Calculated properties

formula; space group; theory; remark; result
CeCoSi2; #63; PBE; -; magnetic moment 0.00 μB/formula unit
Ca3RuO6; #14; r2SCAN; the magnetic order is undecided; net moment m per formula unit 2.0 μB
orthoferrite SmFeO3; Pnma; PBE; "in its own antiferromagnetic order; 4f moments left out"; net moment per formula unit 0.00 μB
SrAl9ZrO15(BO3); #176; r2SCAN; -; magnetic moment per formula unit 0.00 μB